AlGaN (Al fraction 0.1875)/InAlN (In fraction 0.0625) interface, coherently strained to (10−10)-oriented In0.125Al0.875N / HSE06 with spin–orbit coupling / electron barrier from the first layer into the second: 0.612 eV / calculated first layer's gap: 3.72 eV / calculated second layer's gap: 4.80 eV
InP/AlSb interface, coherently strained to (001)-oriented InAs0.6875P0.3125 / HSE06 with spin–orbit coupling / electron barrier from the first layer into the second: 0.811 eV / hole barrier from the first layer into the second: -0.622 eV / calculated first layer's gap: 1.13 eV / calculated second layer's gap: 1.32 eV
AlAsP (P fraction 0.125)/AlAsP (P fraction 0.625) interface, coherently strained to (110)-oriented GaAs / HSE06 with spin–orbit coupling / electron barrier from the first layer into the second: -0.152 eV / hole barrier from the first layer into the second: 0.151 eV / calculated first layer's gap: 1.987 eV / calculated second layer's gap: 1.986 eV
AlGaAs (Al fraction 0.4375)/In0.1875Al0.8125As0.9375P0.0625 interface, coherently strained to (001)-oriented GaAs / HSE06 with spin–orbit coupling / electron barrier from the first layer into the second: -0.223 eV / hole barrier from the first layer into the second: 0.182 eV / calculated first layer's gap: 1.916 eV / calculated second layer's gap: 1.875 eV